bismuth gallium iridium oxide BiGa<sub>2</sub>IrO<sub>8</sub> (Cmmm, orthorhombic) by r²SCAN -> mean atoms-in-molecules (AIM) charge on Bi 2.59 e, mean atoms-in-molecules (AIM) charge on Ga 2.04 e, mean atoms-in-molecules (AIM) charge on Ir 2.16 e, mean atoms-in-molecules (AIM) charge on O -1.10 e
Sc<sub>6</sub>As<sub>3</sub>TeSe<sub>2</sub> (C2/m, monoclinic) by r²SCAN -> mean atoms-in-molecules (AIM) charge on Sc 1.63 e, mean atoms-in-molecules (AIM) charge on As -1.85 e, mean atoms-in-molecules (AIM) charge on Te -1.33 e, mean atoms-in-molecules (AIM) charge on Se -1.45 e
Nb<sub>2</sub>PSe<sub>10</sub> (P2<sub>1</sub>2<sub>1</sub>2, orthorhombic) by r2SCAN+rVV10 -> mean atoms-in-molecules (AIM) charge on Nb 1.51 e, mean atoms-in-molecules (AIM) charge on P 0.50 e, mean atoms-in-molecules (AIM) charge on Se -0.35 e
intermetallic NbWFe<sub>4</sub> (P-3m1, trigonal) by r²SCAN -> mean atoms-in-molecules (AIM) charge on Nb 0.90 e, mean atoms-in-molecules (AIM) charge on W 0.14 e, mean atoms-in-molecules (AIM) charge on Fe -0.26 e
intermetallic Ni<sub>2</sub>PdPt<sub>3</sub> (P4/mmm, tetragonal) by r²SCAN -> mean atoms-in-molecules (AIM) charge on Ni 0.47 e, mean atoms-in-molecules (AIM) charge on Pd 0.09 e, mean atoms-in-molecules (AIM) charge on Pt -0.35 e
protactinium nickel carbide Pa<sub>2</sub>NiC<sub>2</sub> (I4/mmm, tetragonal) by r²SCAN -> mean atoms-in-molecules (AIM) charge on Pa 1.93 e, mean atoms-in-molecules (AIM) charge on Ni -0.40 e, mean atoms-in-molecules (AIM) charge on C -1.73 e
intermetallic Mg<sub>5</sub>InGa<sub>2</sub> (Imm2, orthorhombic) by r²SCAN -> mean atoms-in-molecules (AIM) charge on Mg 1.32 e, mean atoms-in-molecules (AIM) charge on In -2.86 e, mean atoms-in-molecules (AIM) charge on Ga -1.86 e
rubidium barium iodide Rb<sub>6</sub>BaI<sub>8</sub> (Fm-3m, cubic) by r2SCAN+rVV10 -> mean atoms-in-molecules (AIM) charge on Rb 0.83 e, mean atoms-in-molecules (AIM) charge on Ba 1.50 e, mean atoms-in-molecules (AIM) charge on I -0.81 e